Calculated properties

crystal, symmetry, case, method, result
Mg2Hg, Pnma, -, r²SCAN, ωp 6.31 eV; Fermi velocity vF (rms) 9.66 ×10⁵ m/s; resistivity–mean free path product (ρλ) 12.9 ×10⁻¹⁶ Ω m²; smallest intraband plasma frequency 6.15 eV; maximum plasma frequency 6.41 eV; ρλ product along the best axis 12.8 ×10⁻¹⁶ Ω m²
aluminum nitride, -, S-Ga pair (SN–GaAl), HSE06, transition level ε(1+/0) measured from the VBM 5.18 eV; transition level ε(1+/0) measured down from the CBM 0.41 eV; transition level ε(0/1−) measured from the VBM 5.29 eV; transition level ε(0/1−) measured down from the CBM 0.31 eV
Fe2Co13, P-1, -, r²SCAN, shear elastic modulus 80.8 GPa; Young's modulus 214 GPa; Poisson's coefficient ν 0.33; ρ 8.87 g cm⁻³; bulk modulus under hydrostatic loading 205 GPa; universal anisotropy factor AU 2.8
SrPuF5, C2/c, -, r²SCAN, me* (DOS) 18 m0; effective density of states at the conduction band edge at 300 K 2e+21 cm⁻³; separation between the lowest conduction band and the next one of the same spin 0.14 eV; hole eff. mass 37 m0; effective hole mass for density of states calculations 21 m0; valence band effective density of states Nv at 300 K 2.4e+21 cm⁻³